Computed values

With r2SCAN, we obtain for NbW2Mo4 [#69] a cell volume of 447.8 Å³ and a number of atoms in the cell of 28.
With r2SCAN+D4, we obtain for BiAsO3 [#14] a cell volume of 302.2 Å³ and a number of atoms in the cell of 20.
With r2SCAN, we obtain for Na2SnGeO5 [#129] a cell volume (18 atoms) of 235.8 Å³.
With MACE-MPA-0 (machine-learned potential), we obtain for RbO [P63/mmc] a cell volume of 181.5 Å³ and a number of atoms in the cell of 8.
Calculations on zinc-blende BP [F-43m] with WC yield a cell volume (Z = 4) of 94.57 Å³.
Calculations on NaAu3TiS4 [#215] with LAK yield a cell volume of 220.2 Å³, a number of formula units Z of 1 and a volume per atom of 24.47 Å³.
With PET-OMat-S+D3(BJ) (machine-learned potential), we obtain for HgAg2SiTe4 [#121] a cell volume (16 atoms) of 495.1 Å³.
Calculations on Rb2AuCuS2 [#12] with HSE06 yield a cell volume (12 atoms) of 396.1 Å³ and a volume per atom of 33.01 Å³.
Calculations on Ca2CuAgCoO2S2 [#119] with PET-OMat-S (machine-learned potential) yield a cell volume (18 atoms) of 278.1 Å³.
Calculations on HfPtGa [P-6m2] with LDA yield a cell volume (Z = 1) of 48.13 Å³.
With PBEsol, we obtain for Co4Fe4Pd3PtNi4 [#12] a cell volume of 381.2 Å³ and a number of formula units Z of 2.
With PET-OMAD-S (machine-learned potential), we obtain for antiperovskite Ti3InC [#221] a cell volume of 74.04 Å³ and a number of formula units Z of 1.
With PBE+U, we obtain for V8TlO13 [#1] a cell volume of 258.9 Å³ and a number of atoms in the cell of 22.
With WC, we obtain for PbTi2O5 [#59] a cell volume of 210.4 Å³, a number of atoms in the cell of 16 and a volume per atom of 13.15 Å³.
With r2SCAN, we obtain for Nb2IrB2 [#58] a cell volume (Z = 4) of 239.2 Å³.
Calculations on LaLuZn2 [#225] with r2SCAN yield a cell volume of 381.0 Å³ and a number of atoms in the cell of 16.
Calculations on Mn12SiGe3 [#221] with PBEsol (remark: doubtful) yield a cell volume of 180.0 Å³ and a number of formula units Z of 1.
With r2SCAN, we obtain for Ba2Au3Sn4Ge [#115] a cell volume of 265.1 Å³, a number of formula units Z of 1 and a volume per atom of 26.51 Å³.
Calculations on tin dioxide (SnO2) [#194] with rigid-ion Morse (force field) yield a cell volume of 347.7 Å³ and a number of formula units Z of 4.
With MACE-MPA-0 (machine-learned potential), we obtain for AlW7 [#65] a cell volume (Z = 2) of 253.1 Å³.
Calculations on Cu2CdSnTeS3 [Cm] with r2SCAN+rVV10 yield a cell volume (16 atoms) of 366.4 Å³.
Calculations on NiAs-type chromium(II) selenide with BEEF-vdW (remark: not the ground state) yield a cell volume of 79.66 Å³ and a number of atoms in the cell of 4.
With PET-OMAD-S (machine-learned potential), we obtain for Sc4SbS2 [#63] a cell volume (Z = 4) of 551.4 Å³ and a volume per atom of 19.69 Å³.
With SevenNet-l3i5+D3(BJ) (machine-learned potential), we obtain for Rb2PtC6N6 [#162] a cell volume (15 atoms) of 349.1 Å³ and a volume per atom of 23.28 Å³.